trigonal ZnPt2Ge2 (P-3m1) was studied in DFT (r2SCAN), where its E_f equals -0.33 eV/atom.